- ordered Ge0.5Si0.5O2 (I-4), temperature: 300, grain: 20: Boltzmann equation in PET-MAD, on a structure that the potential relaxed and DFT didn't Tr(κ_L)/3 at 300 K (BTE, ML interatomic potential) 14.48 W/(m K), MLIP-BTE lattice thermal conductivity κ_L in the best-conducting direction at 300 K 16.14 W/(m K), lattice thermal conductivity along the least conductive direction at 300 K (BTE, machine-learned potential) 11.14 W/(m K), highest-to-lowest directional ratio of lattice thermal conductivity κ_l at 300 K obtained by solving the BTE with a machine learning potential (MLP) 1.45, direction-averaged LTC in the isotopically pure limit at 300 K (MLP-based phonon BTE) 14.64 W/(m K), MLIP-predicted mean relative line width of the phonon modes at 300 K from the Peierls-Boltzmann equation 1.60 %
- CuZn2MoO4 (P-3m1), temperature: 300: Boltzmann equation in PET-OMat, on a structure that the potential relaxed and DFT didn't Tr(κ_L)/3 at 300 K (BTE, ML interatomic potential) 27.28 W/(m K), MLIP-BTE lattice thermal conductivity κ_L in the best-conducting direction at 300 K 32.19 W/(m K), lattice thermal conductivity along the least conductive direction at 300 K (BTE, machine-learned potential) 17.44 W/(m K), highest-to-lowest directional ratio of lattice thermal conductivity κ_l at 300 K obtained by solving the BTE with a machine learning potential (MLP) 1.85, direction-averaged LTC in the isotopically pure limit at 300 K (MLP-based phonon BTE) 29.53 W/(m K), MLIP-predicted mean relative line width of the phonon modes at 300 K from the Peierls-Boltzmann equation 0.76 %
- strontium metaantimonate (P-31m), temperature: 300: Boltzmann equation in PET-MAD, on a structure that the potential relaxed and DFT didn't Tr(κ_L)/3 at 300 K (BTE, ML interatomic potential) 10.66 W/(m K), MLIP-BTE lattice thermal conductivity κ_L in the best-conducting direction at 300 K 13.53 W/(m K), lattice thermal conductivity along the least conductive direction at 300 K (BTE, machine-learned potential) 4.93 W/(m K), highest-to-lowest directional ratio of lattice thermal conductivity κ_l at 300 K obtained by solving the BTE with a machine learning potential (MLP) 2.75, direction-averaged LTC in the isotopically pure limit at 300 K (MLP-based phonon BTE) 10.72 W/(m K), MLIP-predicted mean relative line width of the phonon modes at 300 K from the Peierls-Boltzmann equation 0.93 %
- ScAlTeO6 (P312), temperature: 300: Boltzmann equation in PET-MAD, on a structure that the potential relaxed and DFT didn't Tr(κ_L)/3 at 300 K (BTE, ML interatomic potential) 13.82 W/(m K), MLIP-BTE lattice thermal conductivity κ_L in the best-conducting direction at 300 K 15.14 W/(m K), lattice thermal conductivity along the least conductive direction at 300 K (BTE, machine-learned potential) 11.18 W/(m K), highest-to-lowest directional ratio of lattice thermal conductivity κ_l at 300 K obtained by solving the BTE with a machine learning potential (MLP) 1.35, direction-averaged LTC in the isotopically pure limit at 300 K (MLP-based phonon BTE) 14.05 W/(m K), MLIP-predicted mean relative line width of the phonon modes at 300 K from the Peierls-Boltzmann equation 0.90 %